First-principles data

| crystal | symmetry | theory | remark | result |
|---|---|---|---|---|
| B3BiAsSb | P3m1 | DFT (PBEsol) | - | volume of the unit cell (Z = 1) 103.4 Å³ |
| SrCa2P2 | P-3m1 | PET-OMAD-S (machine-learned potential) | - | unit cell volume 138.3 Å³; number of formula units Z 1; volume per atom 27.67 Å³ |
| Be2Ge2AsP3 | Pc | DFT (r2SCAN) | - | cell volume 288.5 Å³; number of formula units Z 2; volume per atom 18.03 Å³ |
| AlTaCN | P3m1 | DFT (r2SCAN) | - | volume of the conventional unit cell 50.00 Å³; number of formula units Z 1 |
| MoCrC2 | P-6m2 | DFT (PBE) | - | volume of the unit cell (4 atoms) 37.64 Å³ |
| La3AsPO | P21/m | r2SCAN+rVV10 | - | cell volume V 325.7 Å³; number of formula units Z 2 |
| Ta4N3 | I4/mmm | DFT (PBEsol) | - | unit cell volume 162.2 Å³; number of formula units Z 2; volume per atom 11.59 Å³ |
| Mg2SiGeO6 | C2/m | WC | - | cell volume V 176.6 Å³; number of formula units Z 2 |
| Zr4NiSi | I422 | DFT (r2SCAN) | - | volume of the conventional unit cell (12 atoms) 227.2 Å³ |
| RbC8 | P6/mmm | DFT (PBE) | - | unit cell volume (Z = 1) 125.2 Å³ |
| TlNaCdSnS4 | I-4 | revPBE0+SOC | - | cell volume V 456.3 Å³; number of atoms in the cell 16; volume per atom 28.52 Å³ |
| Au3In3S3Te2Se | Cm | hybrid DFT (HSE06) | doubtful: this method may have relaxed the cell to another structure than the given one | unit cell volume (24 atoms) 715.3 Å³ |
| RuNi2Cu | P-6m2 | r2SCAN+rVV10 | - | cell volume V 46.09 Å³; number of formula units Z 1 |
| Au2Zn2In | P4/mbm | PBEsol+SOC | - | unit cell volume (Z = 2) 174.3 Å³ |
| CuAl2PSe2 | I-4m2 | DFT (r2SCAN) | - | conventional cell volume 254.8 Å³; number of atoms in the cell 12; volume per atom 21.24 Å³ |
| anti-Ruddlesden-Popper Sr4Sb2O | - | r2SCAN+rVV10 | - | unit cell volume (Z = 2) 422.9 Å³ |
| VAs | I4_1md | GAM | - | volume of the conventional unit cell 114.9 Å³; number of formula units Z 4; volume per atom 14.36 Å³ |
| Ga3AsSb2 | P3m1 | PET-OMAD-S+D3(BJ) (machine-learned potential) | - | unit cell volume (12 atoms) 307.1 Å³ |
| Ti2ZrSe5Te | P3m1 | rev-vdW-DF2 | - | volume of the unit cell (Z = 1) 212.0 Å³ |
| rock-salt NbC | - | DFT (PBEsol) | - | unit-cell volume (Z = 4) 88.01 Å³; volume per atom 11.00 Å³ |
| TaRu7 | P-6m2 | DFT (r2SCAN) | - | cell volume V (8 atoms) 112.4 Å³; volume per atom 14.05 Å³ |
| CuS2C2O6F6 | P-1 | r2SCAN+D3(BJ) | - | unit cell volume 208.2 Å³; number of atoms in the cell 17 |
| BaLaNi2P2 | P-3m1 | DFT (r2SCAN) | - | unit cell volume (6 atoms) 123.6 Å³ |
| rock-salt HfN | Fm-3m | DFT (PBE) | - | conventional cell volume 93.74 Å³; number of formula units Z 4 |